Q: What does r²SCAN+rVV10 give for Ca2MgSbAs (Cmc21) (at 300 K)?
A: The median free path of the heat carriers is 32 nm, the median group speed of heat-conducting phonon modes is 2.3 km s⁻¹ and the median relaxation time τ of the heat carriers is 12 ps.

Task: estimate the MACE-MPA-0+D3(BJ) (machine-learned potential) result for a freestanding sheet of triclinic NbSe2IBr (P-1) (2-layer).
Answer: cleavage energy 0.43 J/m2